SevenNet-l3i5 (machine-learned potential) predicts that cubic CsPbBr3 (Pm-3m) has a unit cell volume of 217.3 Å³ and a number of atoms in the cell of 5.

r2SCAN+rVV10 predicts that Ta2RhTe6 (C2/m) has a cell volume of 478.7 Å³, a number of formula units Z of 2 and a volume per atom of 26.60 Å³.

DFT-r2SCAN gives monoclinic BaRh2Se4O12 (P2/c) a volume of the conventional unit cell of 552.1 Å³ and a number of atoms in the cell of 38.

r2SCAN+rVV10 gives tetragonal Ni2YSi2 (I4/mmm) a conventional cell volume of 146.8 Å³, a number of atoms in the cell of 10 and a volume per atom of 14.68 Å³.

DFT-r2SCAN predicts that rhombohedral NiPdBaSi (R3m) has a unit cell volume (hexagonal axes) of 254.9 Å³ and a number of atoms in the cell of 12.

DFT-r2SCAN gives NaCuMnTe2 (R3m) a cell volume (hexagonal axes) of 771.0 Å³ and a number of formula units Z of 6.

DFT-r2SCAN gives beta-AuTi3 (Pm-3n) a volume of the unit cell (8 atoms) of 131.6 Å³.

DFT-r2SCAN gives Sc4Pd3 (R-3m) a volume of the unit cell (hexagonal axes, 21 atoms) of 414.1 Å³ and a volume per atom of 19.72 Å³.

MACE-MPA-0+D3(BJ) (machine-learned potential) gives rhombohedral In2NP (R3m) a unit-cell volume (hexagonal axes) of 489.8 Å³ and a number of formula units Z of 6.

rVV10 predicts that monoclinic C6H2Cl2Te4 (P21/c) has a cell volume V of 556.2 Å³ and a number of atoms in the cell of 28.

DFT-HSE06 gives cotunnite-type MnF2 (Pnma) (remark: not the ground state) a conventional cell volume (Z = 4) of 136.2 Å³.

MACE-MPA-0+D3(BJ) (machine-learned potential) gives trigonal ZnHgTe2 (P3m1) a conventional cell volume of 381.7 Å³, a number of formula units Z of 3 and a volume per atom of 31.81 Å³.

DFT-r2SCAN predicts that orthorhombic Al5Ni2RhCo2 (Amm2) has a cell volume of 237.8 Å³ and a number of atoms in the cell of 20.

r2SCAN+U predicts that orthorhombic Cr2KF7 (Imma) has a volume of the unit cell of 566.0 Å³, a number of formula units Z of 4 and a volume per atom of 14.15 Å³.

DFT-PBE predicts that LiAlSn (P63mc) has a cell volume V (6 atoms) of 130.2 Å³ and a volume per atom of 21.70 Å³.

DFT-PBEsol gives monoclinic Ti6CN3 (P21/m) a cell volume V (20 atoms) of 217.6 Å³.

DFT-r2SCAN predicts that trigonal CdMgBaAs2 (P3m1) has a unit cell volume of 136.6 Å³ and a number of atoms in the cell of 5.

DFT-r2SCAN predicts that monoclinic PtPd5La2Si (Cm) has a unit-cell volume (Z = 2) of 336.9 Å³.

DFT-r2SCAN predicts that rhombohedral PbCaK2Br6 (R3) has a volume of the unit cell (hexagonal axes) of 1100 Å³ and a number of atoms in the cell of 30.

r2SCAN+U gives monoclinic VAgTl2O4 (C2/c) a unit-cell volume (32 atoms) of 655.0 Å³.

DFT (LDA) predicts that orthorhombic CdCa2AsSb (Cmc21) has a conventional cell volume (20 atoms) of 516.4 Å³.

SevenNet-0 (machine-learned potential) predicts that orthorhombic Sn2SiGeO8 (Immm) has a volume of the unit cell of 256.5 Å³ and a number of formula units Z of 2.

PET-OMAD-S (machine-learned potential) predicts that L12 Pt3Ag has a cell volume of 61.01 Å³ and a number of atoms in the cell of 4.

DFT-PBEsol gives beta-CuRbC2 a volume of the conventional unit cell (4 atoms) of 96.65 Å³.